Simulation summary

* Pb3S2BrCl (Cm): hybrid DFT (HSE06) (remark: doubtful: it includes the strain energy of another functional's geometry) ΔH_mix relative to Pb3S2Br2 (C2/m) and Pb3S2Cl2 (C2/m) 0.957 meV atom⁻¹